{"compound": "Nb3Fe8Ga", "space_group": "P3m1, #156", "method": "PBE", "cell volume V (Z = 1) [Å³]": 154.8}
{"compound": "In3AlO6", "space_group": "Cm, #8", "method": "MACE-MPA-0+D3(BJ) (machine-learned potential)", "unit cell volume [Å³]": 245.4, "number of atoms in the cell": 20}